Simulation summary

YPSe<sub>3</sub>S in P-1, triclinic, Y self-interstitial (Y<sub>i</sub>) by HSE06 (remark: further charges may be stable) -> transition level above valence band (+3/+1) 0.73 eV, transition level below conduction band (+3/+1) 1.42 eV
alpha-beryllium oxide, Mg substituting for Be (Mg<sub>Be</sub>) by DD-RSH-CAM -> transition level above valence band (0/-2) 10.77 eV, transition level below conduction band (0/-2) 0.94 eV
ordered In<sub>0.25</sub>Ga<sub>0.75</sub>N in P3m1, trigonal, Si substituting for Ga (Si<sub>Ga</sub>), 1b position, fractional coordinates 1/3, 2/3, 0.74 by DD-RSH-CAM -> transition level above valence band (+1/0) 2.07 eV, transition level below conduction band (+1/0) 0.02 eV
MgCdTeSe in R3m, N on Se's site by HSE06 -> transition level above valence band (0/-1) 0.11 eV, transition level below conduction band (0/-1) 1.72 eV
Ag2ZnGeSe4 in I-4, Li on Zn's site by r²SCAN with HSE06 band edges -> transition level above valence band (0/-1) 0.04 eV, transition level below conduction band (0/-1) 1.21 eV
m-hafnia, Ta–Y complex (Ta<sub>Hf</sub>–Y<sub>Hf</sub>) by HSE06 -> transition level above valence band (+1/0) 0.29 eV, transition level below conduction band (+1/0) 5.40 eV, transition level above valence band (0/-1) 4.78 eV, transition level below conduction band (0/-1) 0.91 eV, transition level above valence band (-1/-2) 5.39 eV, transition level below conduction band (-1/-2) 0.30 eV
AgZn<sub>2</sub>AlSe<sub>4</sub> in I-42m, tetragonal, Zn vacancy (V<sub>Zn</sub>) by r²SCAN with HSE06 band edges (remark: further charges may be stable) -> transition level above valence band (+2/0) 0.07 eV, transition level below conduction band (+2/0) 2.14 eV, transition level above valence band (-1/-2) 1.06 eV, transition level below conduction band (-1/-2) 1.15 eV
Ca<sub>3</sub>Al<sub>2</sub>As<sub>4</sub> in C2/c, monoclinic, vanadium substituting for Al by HSE06 -> transition level above valence band (0/-1) 0.95 eV, transition level below conduction band (0/-1) 0.78 eV, transition level above valence band (-1/-2) 1.69 eV, transition level below conduction band (-1/-2) 0.04 eV
La3Mo4O16F in P-1, F on O's site, site 2i at 0.45 0.83 0.0 by HSE06 -> transition level above valence band (+1/0) 3.90 eV, transition level below conduction band (+1/0) 1.19 eV, transition level above valence band (0/-1) 4.94 eV, transition level below conduction band (0/-1) 0.15 eV
beta-calcium tetraborate, O vacancy (V<sub>O</sub>), Wyck. 2a, frac. coords. 0 0.78 0.6 by DD-RSH-CAM (remark: further charges may be stable) -> transition level above valence band (+2/0) 5.67 eV, transition level below conduction band (+2/0) 5.36 eV, transition level above valence band (0/-1) 7.30 eV, transition level below conduction band (0/-1) 3.74 eV, transition level above valence band (-1/-2) 7.63 eV, transition level below conduction band (-1/-2) 3.41 eV
Pb<sub>6</sub>B<sub>10</sub>O<sub>21</sub> in P-1, triclinic, Cl substituting for O (Cl<sub>O</sub>), atomic position 2i: 0.45, 0.78, 0.47 by r²SCAN with HSE06 band edges (remark: further charges may be stable) -> transition level above valence band (+1/0) 3.16 eV, transition level below conduction band (+1/0) 1.20 eV
alpha-tin monoxide, In substituting for Sn (In<sub>Sn</sub>) by r²SCAN+rVV10 with HSE06 band edges -> transition level above valence band (0/-1) 0.11 eV, transition level below conduction band (0/-1) 0.16 eV